With r²SCAN, we obtain for Cu2CdGeTe2S2 [C2] a static dielectric constant κ of 14. With LDA, we obtain for Ga substituting for B in TiCuB [Cmcm] (1 in 10) a density of states within about 0.4 eV of the Fermi energy of 0.345 states/eV per atom. With r2SCAN+U, we obtain for ZrTiMoO6 [Pc, No. 7] an O 2p orbital occupancy per atom of 4.9 and a mean energy of the filled oxygen 2p states measured from the valence band edge of -3.75 eV. Calculations on Sr2SiTe2Se2 [P2_1/m, No. 11] (calculated at 300 K) with r2SCAN+rVV10 yield an intragranular κ_lat along the a axis (grain size 100 nm) of 0.45 W/mK, a single-grain lattice thermal conductivity κl (b axis, 100 nm grain) of 0.57 W/mK and a phonon thermal conductivity in the c direction inside one 100 nm grain of 0.56 W/mK. Calculations on Ir2TeSeF2 [P3m1] (2 + 2 superlattice) with PET-MAD-S 1.6+D3(BJ) (machine-learned potential) yield an atomic volume of 18 Å^3/atom. Calculations on BaSm2PdO5 [P4/mbm, No. 127] (calculated at 600 K) with r²SCAN yield an intragranular κ_lat along the a axis (grain size 100 nm) of 1.6 W/mK, a single-grain lattice thermal conductivity κl (b axis, 100 nm grain) of 1.6 W/mK and a phonon thermal conductivity in the c direction inside one 100 nm grain of 1.9 W/mK. With r²SCAN, we obtain for Ba4Bi3InO12 [Im-3m, No. 229] a density of states at the Fermi level with spin-orbit coupling of 0.08 per eV per atom. Calculations on Sc3Sb2Se [Immm, No. 71] with r²SCAN yield a density of states within about 0.2 eV of the Fermi energy of 0.370 states/eV per atom. Calculations on CuSbAsO6 [C2/c, No. 15] with r²SCAN yield a magnitude of the spin contribution to the copper magnetic moment in the presence of SOC of 0.71 μ_B. With r²SCAN, we obtain for Ce3SiN5 [I4/mcm, No. 140] an average Ce Bader charge of 2.02 e, an average Si Bader charge of 3.11 e and an average N Bader charge of -1.83 e. With derived from AFQMC on cohesion (with the RPA's size correction), we obtain for chalcopyrite CuBS2 a correlation energy contribution to cohesion of 1.93 eV per atom. With r²SCAN, we obtain for Ca8Pd2Au3 [Cmmm] a ρλ along the worst axis of 35.6 ×10⁻¹⁶ Ω m². With r2SCAN+rVV10 with HSE06 band edges, we obtain for H at an interstitial site in CuAu-ordered InAlAs2 a charge-state transition level (-/+) referenced to the VBM of 0.80 eV and a charge-state transition level (-/+) under the CBM of 0.73 eV. With r²SCAN, we obtain for Fe2TiSi [Fm-3m, No. 225] a slope of Eg(T) at room temperature of -0.19 meV/K, a ΔEg(ZPR) of -67 meV, a band gap renormalization at room temperature of -98 meV, a thermal shift of the energy gap on going from 0 to 300 K of -31 meV and an average high-frequency dielectric constant ε∞ of 25.50. Calculations on amorphous IGTO (In:Ga:Sn = 37:35:28) with r2SCAN+rVV10 (remark: a learned potential made the glass) yield a density (d) of 6.327 g/cm3, an elastic modulus (E) of 114.598 GPa, a cation coordination number (mean) of 5.408, a mean bond length of 2.053 angstrom and a formation energy of -1.841 eV per atom. With r²SCAN, we obtain for Au2AgGa [P4/mmm] a Ga 4p orbital occupancy per atom of 2.4 and a band center ε_4p − EF of occupied Ga states of -4.17 eV. Calculations on B19 WIr [Pmma] (-0.75% biaxial strain in the (100) plane) with GGA-PBEsol yield a frequency of the lowest Γ-point optical mode (negative values denote imaginary frequencies) of 99.91 cm⁻¹. With r2SCAN+rVV10 with HSE06 band edges, we obtain for the P6_3/mmc Ti2AlC(0001)/6H SiC(0001)B contact (remark: this method failed a lab check: a barrier's change between two metals on one substrate) an electron injection barrier of 0.57 eV and a hole injection barrier of 2.34 eV. With r²SCAN, we obtain for YTe3 [Cmcm, No. 63] an atomic volume of 31 Å^3/atom. Calculations on Cd4HgSe5 [R3m] (at 8 GPa) with HSE06 yield a (V − V0)/V0 of -11.34 %. With GGA-PBEsol, we obtain for RbPrTe2 [R-3m, No. 166] a theoretical density of 5.244 g/cm3, an average nearest-neighbor distance ⟨dNN⟩ of 3.272 angstrom, an a of 4.574 angstrom, a unit cell dimension c of 25.25 angstrom and an average Te-site bond length (3 nearest neighbors) of 3.154 angstrom. Calculations on Rb2MnCl4 [I4/mmm] with PBEsol+DMFT yield a calculated E_gap of 4.9 eV. With r2SCAN+U, we obtain for MnFeIn2O6 [P-6m2, No. 187] a heat of formation of -1.9 eV per atom. Calculations on amorphous silicon aluminum boron magnesium oxide (Al/(Si+Al+B+Mg) = 0.28, B/(Si+Al+B+Mg) = 0.2, Mg/(Si+Al+B+Mg) = 0.17) with r2SCAN+rVV10 (remark: a learned potential made the glass) yield a harmonic cV at 500 K of 1.04 J g⁻¹ K⁻¹ and a harmonic cV at 600 K of 1.11 J g⁻¹ K⁻¹. Calculations on FePt [C2/m] with r²SCAN yield an unscreened plasma frequency of 5.90 eV, an RMS Fermi velocity of 5.31 ×10⁵ m/s, a λ × ρ0 of 9.49 ×10⁻¹⁶ Ω m², a lowest Drude plasma frequency of 5.11 eV, a maximum plasma frequency of 6.85 eV and a ρλ product along the best axis of 6.52 ×10⁻¹⁶ Ω m². With r²SCAN, we obtain for Y3Zr5O3N4 [R3m, No. 160] a theoretical density of 6.66 g/cm3, a signed distance to the hull of all other phases (positive above) of 212 meV per atom, a cohesion energy of 6.72 eV per atom and a DOS at EF of 0.36 per eV per atom. Calculations on Th2N2Te [I4/mmm] with r²SCAN yield a mean energy of the longitudinal polar phonons of 38 meV. Calculations on AgAl2AsTe2 [I-4m2, No. 119] with GGA-PBEsol (remark: without LO-TO splitting) yield a maximum zone-center phonon frequency (no LO-TO splitting) of 358 cm⁻¹. With SevenNet-l3i5 (machine-learned potential), we obtain for PdAuCu [I4mm] a bulk modulus B of 147 GPa. With N12, we obtain for Zn2Hg2SeTe3 [Pmm2, No. 25] a ΘD (elastic) of 175.8 K. With HSE06 + spin-orbit coupling, we obtain for HfTiS6 [Pm, No. 6] a S (undoped, τ ∝ 1/DOS, 900 K) of -153 μV/K. With r²SCAN, we obtain for Yb2AlGe3 [Pnma, No. 62] an average Bader volume of Yb of 16.7 Å3, an average Bader volume of Al of 9.9 Å3 and an average Bader volume of Ge of 28.4 Å3.